DFT results

formula  space group  theory  hole mass (at 12° from [01−1]) [m_e]  hole mass (at 24° from a) [m_e]
C14H15N3  P-1, triclinic  r2SCAN+rVV10  2.3  3.9